DFT results

ordered Mg0.2Cd0.8Se (I-4), gap: HSE06, wavelength: 589, thickness: 500 | r2SCAN with independent particles and HSE06's gap, at long wavelengths | independent-particle refractive index in the long-wavelength limit: 2.38 | long-wavelength birefringence in the independent-particle approximation: 0.001
B4C (Cm), gap: HSE06, wavelength: 589, thickness: 500 | r2SCAN with independent particles and HSE06's gap, at long wavelengths | independent-particle refractive index in the long-wavelength limit: 2.58 | long-wavelength birefringence in the independent-particle approximation: 0.051 [experiment: B4C (trigonal, R-3m): refractive index = 3.231 (at 589 nm)]
byströmite (MgSb2O6), gap: G0W0, wavelength: 589, thickness: 500 | r2SCAN with independent particles and G0W0's gap, at long wavelengths | independent-particle refractive index in the long-wavelength limit: 1.85 | long-wavelength birefringence in the independent-particle approximation: 0.079 [experiment: refractive index = 1.885 (bystromite, at 589 nm)]